Calculated properties

AgRhTe4(010) surface (P2_1/c) by RPBE (remark: on (010), next to Te, at a higher saddle than the lowest, with the bond at 1.38 Å) -> transition-state energy for splitting O2 in RPBE 0.78 eV